Simulation summary

## tetragonal SnGa2MgN4 [I-42m]
r2SCAN results
cell volume: 201.4 Å³
number of formula units Z: 2

## cubic Y4Se3S [Pm-3m]
r2SCAN results
volume of the unit cell: 185.8 Å³
number of formula units Z: 1

## fcc Pd
PBEsol results
conventional cell volume: 58.46 Å³
number of atoms in the cell: 4

## hexagonal AlGaIn2S6 [P-6m2]
AM05 results
volume of the conventional unit cell: 207.5 Å³
number of formula units Z: 1
volume per atom: 20.75 Å³

## orthorhombic In2BeO4 [Pnma]
r2SCAN results
cell volume V: 317.8 Å³
number of atoms in the cell: 28

## Li6TlTe [R-3m]
r2SCAN results
unit-cell volume (hexagonal axes): 467.0 Å³
number of atoms in the cell: 24

## rhombohedral SnAs2Se4 [R-3m]
r²SCAN+rVV10 results
unit cell volume (hexagonal axes, Z = 3): 503.2 Å³

## Ge2OF2 [C2/m]
r²SCAN+rVV10 results
unit cell volume: 309.4 Å³
number of formula units Z: 4

## orthorhombic Mg2AgLuS4 [Cmmm]
r²SCAN+rVV10 results
cell volume: 306.1 Å³
number of atoms in the cell: 16

## ScZrNO2 [I212121]
HSE06 results
volume of the conventional unit cell (20 atoms): 248.7 Å³

## orthorhombic ordered Ta0.4Nb0.6P [Amm2]
PET-OMAD-S (machine-learned potential) results
cell volume V: 310.0 Å³
number of atoms in the cell: 20

## monoclinic BiSb3Se2Te4 [Cm]
PBE+D3(BJ) results
unit cell volume (20 atoms): 607.1 Å³

## triclinic W3MnLi4O12 [P1]
r²SCAN+U results
cell volume (Z = 1): 207.4 Å³

## tetragonal CdMgTe2 [P-4m2]
PET-MAD-S 1.6 (machine-learned potential) results
volume of the unit cell: 137.6 Å³
number of formula units Z: 1
volume per atom: 34.39 Å³

## HfZrAl4 [F-43m]
vdW-DF2 results
unit cell volume (24 atoms): 438.8 Å³

## tetragonal TiGeO4 [I4_1/a]
MACE-MPA-0 (machine-learned potential) results
unit cell volume (24 atoms): 233.3 Å³

## trigonal Zn2CdSe2Te [P3m1]
PET-OMat-S+D3(BJ) (machine-learned potential) results
volume of the conventional unit cell: 158.3 Å³
number of formula units Z: 1

## orthorhombic BaGe2NbN5 [Pna2_1]
r2SCAN results
cell volume V (36 atoms): 553.7 Å³

## Eu2ZnIn3 [Cm]
PET-OMat-S (machine-learned potential) results
unit-cell volume: 325.8 Å³
number of atoms in the cell: 12

## cubic Rh2TaMg [Fm-3m]
HSE06 results
unit cell volume: 241.1 Å³
number of formula units Z: 4

## orthorhombic Sn3Ge3Si4 [Imm2]
PBE results
volume of the conventional unit cell: 514.2 Å³
number of formula units Z: 2

## Cs2AgTlCl6 [Fm-3m]
PBEsol results
unit cell volume: 1150 Å³
number of formula units Z: 4

## trigonal Cu2LaKB2Se6 [P-3]
HSE06 results
cell volume: 339.7 Å³
number of atoms in the cell: 12

## orthorhombic AlNb3Zr2GeSi2 [Pnma]
r2SCAN results
unit-cell volume: 621.7 Å³
number of formula units Z: 4

## Cu16Mg7TiSn8Te32 [I-42m]
r²SCAN+rVV10 results
unit cell volume (Z = 2): 3777 Å³

## BaCaPb [Pnma]
PBEsol results
cell volume V: 449.8 Å³
number of formula units Z: 4

## orthorhombic CdZn2O3 [Cmc2_1]
SevenNet-l3i5 (machine-learned potential) results
conventional cell volume: 330.9 Å³
number of atoms in the cell: 24

## trigonal Pd7Cs4H4 [P-3m1]
r2SCAN results
unit cell volume (Z = 1): 316.9 Å³
volume per atom: 21.13 Å³

## NbFeNiGa [I-4m2]
PBEsol results
volume of the unit cell (8 atoms): 101.8 Å³

## orthorhombic W2TaHfSi2 [Fmm2]
PET-OMAD-S (machine-learned potential) results
unit cell volume (24 atoms): 369.7 Å³

## GeSiB6 [Imma]
r2SCAN results
cell volume (64 atoms): 663.7 Å³

## orthorhombic Al2Ru3Nb [Cmmm]
PBEsol results
unit cell volume (Z = 2): 167.6 Å³